First-principles data

| formula | symmetry | functional | result |
|---|---|---|---|
| BiAlO3 | R-3 | r²SCAN+rVV10 | averaged Bi self-IFC 314 N/m; averaged Al self-IFC 318 N/m; averaged O self-IFC 242 N/m |
| Gd3AlVS7 | P63 | r2SCAN | averaged Gd self-IFC 117 N/m; averaged Al self-IFC 219 N/m; averaged V self-IFC 150 N/m; averaged S self-IFC 127 N/m |
| KZnSb | P63/mmc | r²SCAN+rVV10 | averaged K self-IFC 27 N/m; averaged Zn self-IFC 87 N/m; averaged Sb self-IFC 109 N/m |
| B1 scandium antimonide | - | r²SCAN+rVV10 | averaged Sc self-IFC 100 N/m; averaged Sb self-IFC 120 N/m |
| TlTbP2Se6 | P2_1 | r²SCAN+rVV10 | averaged Tl self-IFC 27 N/m; averaged Tb self-IFC 104 N/m; averaged P self-IFC 297 N/m; averaged Se self-IFC 120 N/m |
| FeB-type YPt | Pnma | r2SCAN | averaged Y self-IFC 105 N/m; averaged Pt self-IFC 93 N/m |
| CrTiTaO6 | P4_2nm | r²SCAN+U | averaged Cr self-IFC 333 N/m; averaged Ti self-IFC 297 N/m; averaged Ta self-IFC 430 N/m; averaged O self-IFC 230 N/m |
| rock salt barium sulphide | - | r²SCAN+rVV10 | averaged Ba self-IFC 73 N/m; averaged S self-IFC 62 N/m |
| Y2HfO5 | Pnma | r2SCAN | averaged Y self-IFC 205 N/m; averaged Hf self-IFC 444 N/m; averaged O self-IFC 192 N/m |
| SRO | C2/m | r2SCAN | averaged Sr self-IFC 123 N/m; averaged Ru self-IFC 566 N/m; averaged O self-IFC 208 N/m |
| Sr2Bi2O5 | Pnma | r2SCAN | averaged Sr self-IFC 111 N/m; averaged Bi self-IFC 322 N/m; averaged O self-IFC 148 N/m |
| Cu2ZnO4 | Fd-3m | r2SCAN | averaged Cu self-IFC 310 N/m; averaged Zn self-IFC 165 N/m; averaged O self-IFC 212 N/m |
| Mo2Co21B6 | Fm-3m | r2SCAN | averaged Mo self-IFC 203 N/m; averaged Co self-IFC 204 N/m; averaged B self-IFC 184 N/m |
| iridium triantimonide | Im-3 | r2SCAN | averaged Ir self-IFC 259 N/m; averaged Sb self-IFC 177 N/m |
| Ca2MnAs2 | Ibam | r2SCAN | averaged Ca self-IFC 67 N/m; averaged Mn self-IFC 122 N/m; averaged As self-IFC 102 N/m |
| RbEuI3 | Cmcm | r²SCAN+rVV10 | averaged Rb self-IFC 23 N/m; averaged Eu self-IFC 68 N/m; averaged I self-IFC 37 N/m |